crystal; space group; theory; unit cell volume (8 atoms) [Å³]
Bi4As3Se; #6; HSE06; 223.8